| Formula | Space group | Method | Volume of the conventional unit cell [Å³] | Number of formula units Z | Volume per atom [Å³] |
|---|---|---|---|---|---|
| RbLi2AcBiSb | C2/m, No. 12 | r2SCAN+D3(BJ) | 770.6 | 4 | 32.11 |